Computed values

r²SCAN+rVV10 predicts that Sb2SiS5 [P2_1] has a volume of the unit cell of 419.2 Å³ and a number of formula units Z of 2.